Simulation summary

A neutral Er vacancy in Er2RhSi3 (space group P63/mmc) (site 2b at 0 0 0.25, Er-rich) was studied in DFT-r2SCAN, where its energy of formation equals 4.5 eV.
Within SevenNet-l3i5 (machine-learned potential), a neutral lanthanum-site vacancy (V_La) in La2YFe9 (space group R-3m) (pure-element reservoirs, 36-atom supercell) is found to have an energy of formation of 1.2 eV.
A neutral gallium-on-boron antisite (Ga_B) in In2GaBAs4 (space group Pmm2) (pure-element reservoirs, 32-atom supercell) was studied in DFT-HSE06 (remark: doubtful: it includes the strain energy of another functional's geometry), where its energy of formation equals -2.1 eV.
A neutral Se vacancy in Sb4Se3S3 (space group P21/m) (Se-rich) was studied in r2SCAN+rVV10, where its energy of formation equals 1.8 eV.
A neutral germanium-site vacancy (V_Ge) in Hf3Ge (space group P1) (32-atom host supercell, Ge-rich regime) was studied in DFT-PBEsol, where its energy of formation equals 3.9 eV.
Within DFT-r2SCAN, a neutral Ru vacancy in LaYRu2Ga2 (space group P-3m1) (Ru-rich) (remark: Another defect let the crystal relax to a form that is 5 meV per atom lower, so the crystal may be unstable, though in a metal so small a gain may come from the sampling of k-points) is found to have an energy of formation of 0.5 eV.
A neutral tin-on-sulfur antisite (Sn_S) (site 4 of 6) in Mo2SnS6 (space group P3m1) (pure-element reservoirs, 36-atom supercell) was studied in DFT (LDA) (remark: doubtful: it includes the strain energy of another functional's geometry), where its energy of formation equals 2.7 eV.
Within r2SCAN+D3(BJ), a neutral Se-on-S antisite (site 1 of 2) in TiSn4S2Se8 (space group P3m1) (60-atom cell, from the pure elements) (remark: doubtful: the cells may differ in a second way, such as a distortion that only some of them made, so their differences needn't come from the stated change) is found to have an energy of formation of 0.2 eV.
Neutral hydrogen in an interstitial position (H_i) in ordered Hf0.75Zr0.25S1.75Te0.25 (space group Pm) (pure-element reservoirs, 24-atom supercell) was studied in DFT-r2SCAN (remark: doubtful: it includes the strain energy of another functional's geometry), where its energy of formation equals 1.0 eV.
Within DFT-r2SCAN, a neutral palladium-site vacancy (V_Pd) in Sc4Pd2NiZn (space group R-3m) (pure-element reservoirs, 32-atom supercell) is found to have an energy of formation of 2.3 eV.
Within DFT-r2SCAN, a neutral gadolinium-site vacancy (V_Gd) in Gd2ZnO4 (space group C2/m) (Gd-rich chemical potentials, position 4i, (x, y, z) = (0.11, 0, 0.45)) is found to have an energy of formation of 12.3 eV.
Within DFT (LDA), a neutral I vacancy (site 2 of 3) in KNa4I5 (space group Immm) (30-atom cell, from the pure elements) is found to have an energy of formation of 4.1 eV.